crystal  functional  vibrational contribution to the entropy at 50 K [J/(mol K)]  vibrational contribution to the entropy at 100 K [J/(mol K)]  vibrational contribution to the entropy at 200 K [J/(mol K)]  vibrational contribution to the entropy at 298 K [J/(mol K)]  vibrational contribution to the entropy at 600 K [J/(mol K)]  vibrational contribution to the entropy at 1000 K [J/(mol K)]  experimental value
beta-Fe<sub>2</sub>O<sub>3</sub>  r2SCAN+U  2.5  15.0  52.0  86.0  161.5  222.5  Fe2O3 (hematite, R-3c): standard entropy = 90 J/(mol K) (298 K)